[DFT-r2SCAN] PbAu2Ca2(110) in P4/mbm, terminated by 2 Pb over Ca and, on the other side, terminated by Ca over Au: mean surface energy γ = 0.83 J m-2, tensile surface stress averaged over both faces and all in-plane directions = 0.7 N/m
[DFT-r2SCAN] Nb3YS6(10-11) in P6_3/mcm, terminated by Nb over S, S, Nb, S and Y and, on the other side, terminated by S over S, Nb and S: mean surface energy γ = 1.43 J m-2, tensile surface stress averaged over both faces and all in-plane directions = 1.1 N/m
[DFT-r2SCAN] Sn2Y2La2O(101) in I4/mmm, terminated by YO over La and, on the other side, terminated by La over Sn: mean surface energy γ = 1.07 J m-2, tensile surface stress averaged over both faces and all in-plane directions = 1.0 N/m
[DFT-r2SCAN] CrMnZnS4(001) in Imma, terminated by Cr2S4 over Zn and, on the other side, terminated by Zn over 2 S: mean surface energy γ = 0.63 J m-2, tensile surface stress averaged over both faces and all in-plane directions = 0.6 N/m